Computed values

crystal; space group; functional; result
Si(110) covered by NbRu(101); -; r2SCAN+rVV10; "minimum interfacial distance 2.45 Å; interface dipole Δ -0.43 eV"
monoclinic BaPd2As2; P21/m, No. 11; r2SCAN; "C_abs/V of a small sphere in water (400–700 nm) 29 μm²/μm³; C_abs/V of a small sphere in water (700–1350 nm) 6.8 μm²/μm³"